Simulation summary

We ran r²SCAN on tetragonal As2Cs2LaPd5 in I4/mmm and found that its unit cell volume (Z = 2) is 502.6 Å³.

When rhombohedral Pb4S5Sn in R-3m is calculated with HSE, the unit cell volume (hexagonal axes) is 783.5 Å³ and the number of atoms in the cell is 30.

When hexagonal CuGaHf in P63mc is calculated with r²SCAN, the unit-cell volume is 96.60 Å³ and the number of formula units Z is 2.

When Ta2NbVO10 in Pm is calculated with GGA-PBEsol (remark: doubtful: the cell isn't fully relaxed), the unit-cell volume (Z = 1) is 229.0 Å³.

We ran GGA-PBE on Mn2CdZnO4 in P4/mmm (remark: not the ground state) and found that its unit-cell volume is 93.80 Å³ and its number of atoms in the cell is 8.

When MgCu2-type Fe2Zr is calculated with r²SCANh, the conventional cell volume is 370.3 Å³ and the number of formula units Z is 8.

We ran r²SCAN on tetragonal Ga2SbY5 in I4/mcm and found that its cell volume V (32 atoms) is 848.3 Å³.

We ran r²SCANh on tetragonal Mo5Si3 and found that its cell volume is 450.9 Å³ and its number of formula units Z is 4.

We ran GGA-PBE on orthorhombic Ge2MoSi2V in F222 and found that its unit cell volume is 342.8 Å³ and its number of formula units Z is 4.

When hexagonal AgGeSr in P63/mmc is calculated with r²SCAN, the volume of the unit cell (Z = 2) is 154.1 Å³.

When Na2SiSe3 in P21/c is calculated with GGA-PBEsol, the conventional cell volume (Z = 4) is 615.3 Å³.

When r-BN in R3m is calculated with GFN1-xTB (tight binding), the cell volume (hexagonal axes, Z = 3) is 55.45 Å³ and the volume per atom is 9.242 Å³.

When orthorhombic MnNiO4Sn in Imma is calculated with r²SCAN+U, the cell volume is 339.4 Å³ and the number of formula units Z is 4.

When cubic Na2S is calculated with GGA-PBEsol, the unit cell volume is 275.5 Å³ and the number of formula units Z is 4.

When GaF3 in R-3c is calculated with r²SCAN+U, the volume of the conventional unit cell (hexagonal axes) is 276.5 Å³ and the number of atoms in the cell is 24.

We ran GGA-PBE on monoclinic BiP2RbSe6 in P21 and found that its unit cell volume is 610.6 Å³, its number of formula units Z is 2 and its volume per atom is 30.53 Å³.

When YCo2Ge2 in P4/nmm is calculated with GGA-PBEsol, the unit cell volume (10 atoms) is 152.0 Å³ and the volume per atom is 15.20 Å³.

We ran LDA on orthorhombic GeSi2Sn in Pmm2 and found that its conventional cell volume is 92.27 Å³ and its number of formula units Z is 1.

When hexagonal Nb3Se4 in P63/m is calculated with GFN1-xTB (tight binding), the unit cell volume (14 atoms) is 285.1 Å³ and the volume per atom is 20.36 Å³.

When monoclinic Br4P3SbZn4 in Cm is calculated with r²SCAN+D3(BJ), the conventional cell volume (24 atoms) is 605.0 Å³.

When tetragonal NbO4V in I41md is calculated with r²SCAN+U, the unit-cell volume is 266.2 Å³ and the number of atoms in the cell is 24.

When monoclinic Ag2Ca4Sr in P21/m is calculated with r²SCAN, the cell volume is 482.6 Å³, the number of atoms in the cell is 14 and the volume per atom is 34.47 Å³.

When monoclinic C7H8N4S in P21 is calculated with MACE-MPA-0+D3(BJ) (machine-learned potential), the volume of the unit cell (Z = 2) is 422.7 Å³.

When hexagonal CdSSeZn in P63mc is calculated with r²SCAN, the unit cell volume (8 atoms) is 192.5 Å³.